Computed values

Task: estimate the DFT-r2SCAN result for rhombohedral CuCo3S8 (No. 148).
Answer: magnetization 0.13 T and Fermi-level spin polarization 78 %

Task: estimate the DFT-r2SCAN result for hexagonal Sc2Mn12GaGe11 (No. 187).
Answer: magnetization 0.017 T and Fermi-level spin polarization -18 %

Task: estimate the r2SCAN+U result for tetragonal Mg30SnVO32 (No. 123).
Answer: magnetization 0.057 T

Task: estimate the DFT-r2SCAN result for Pb6AmF15 (R3m).
Answer: magnetization 0.20 T

Q: What does r2SCAN+rVV10 give for Na4Ce3MnSe8 (R-3m)?
A: The magnetization is 0.20 T and the Fermi-level spin polarization is 100 %.

Task: estimate the DFT-r2SCAN result for monoclinic Co6Ni3Ir (No. 11).
Answer: magnetization 1.48 T and Fermi-level spin polarization -53 %

Q: What does r2SCAN+U+rVV10 give for tetragonal MnOCl3 (No. 136)?
A: The magnetization is 0.24 T and the Fermi-level spin polarization is 100 %.

Task: estimate the r2SCAN+U result for monoclinic V3O(PO4)3 (No. 11).
Answer: magnetization 0.20 T

Task: estimate the DFT-r2SCAN result for monoclinic Li4RuSiO6 (No. 5).
Answer: magnetization 0.23 T

Q: What does DFT-r2SCAN give for tetragonal VCoPt14 (No. 123)?
A: The magnetization is 0.14 T and the Fermi-level spin polarization is -9 %.

Task: estimate the DFT-r2SCAN result for Sc2Fe17C2 (C2/m).
Answer: magnetization 1.88 T and Fermi-level spin polarization 21 %

Task: estimate the r2SCAN+U result for orthorhombic Ca(VO)2(PO4)2 (No. 43).
Answer: magnetization 0.14 T